r2SCAN predicts that a defect pair of Mg at the In position and Mo at the In position (Mg(In)–Mo(In)) in bixbyite In₂O₃ (No. 206) (remark: at or just beyond a band edge in HSE06) has a trap level Et − Ev (1+/0) of 2.16 eV.
r²SCAN with HSE06 band edges gives a Ge vacancy (V(Ge)) in BeGeN₂ (No. 33) (remark: further charges may be stable) a trap level Et − Ev (1+/1-) of 1.80 eV, a trap depth Ec − Et (1+/1-) of 3.23 eV, a trap level Et − Ev (1-/2-) of 2.54 eV, a trap depth Ec − Et (1-/2-) of 2.49 eV, a trap level Et − Ev (3-/4-) of 3.71 eV and a trap depth Ec − Et (3-/4-) of 1.32 eV.
r²SCAN+rVV10 with HSE06 band edges gives Pb at the Tl position (Pb(Tl)) in β-Tl₂TeO₃ (site 4e at 0.0 0.23 0.39) a trap level Et − Ev (1+/1-) of 2.67 eV and a trap depth Ec − Et (1+/1-) of 0.43 eV.
DD-RSH-CAM gives a P vacancy (V(P)) in NdPS (No. 62) (remark: 4f levels left out) a trap level Et − Ev (2+/1+) of 0.11 eV, a trap depth Ec − Et (2+/1+) of 0.67 eV, a trap level Et − Ev (1+/0) of 0.34 eV, a trap depth Ec − Et (1+/0) of 0.44 eV, a trap level Et − Ev (0/1-) of 0.44 eV and a trap depth Ec − Et (0/1-) of 0.34 eV.